Calculated properties

CuMg2 (Fddd); MACE-MPA-0 (a learned potential that was trained on PBE), at its own relaxed structure and not DFT's; unit cell volume (48 atoms) 877.0 Å³
MoGeSi (I4mm); PET-OMat-S (machine-learned potential); volume of the conventional unit cell 86.68 Å³; number of formula units Z 2
Cd2Hg3Se2Te3 (Cm); DFT (r2SCAN); cell volume 656.1 Å³; number of atoms in the cell 20
FeBr2F2 (Cmmm); r²SCAN+U+rVV10; unit cell volume 199.5 Å³; number of atoms in the cell 10